Simulation summary

compound & space group & case & method & frequency at 50% cumulative lattice thermal conductivity for 100 nm grains [cm⁻¹] & frequency at 90% cumulative lattice thermal conductivity for 100 nm grains [cm⁻¹] \\
\hline
monoclinic SrCa$_5$O$_6$ & C2/m & T = 600 K & DFT-r2SCAN & 103 & 254 \\
BaIn2O4 & P21/m & at 300 K & DFT-r2SCAN & 77 & 210 \\
schafarzikite-type NiSb$_2$O$_4$ & - & T = 300 K & r2SCAN+U & 59 & 271 \\
monoclinic Se$_2$S & C2 & T = 300 K & r2SCAN+rVV10 & 46 & 100 \\
rhombohedral LaAl$_3$(BO$_3$)$_4$ & R32 & T = 300 K & DFT-r2SCAN & 129 & 294 \\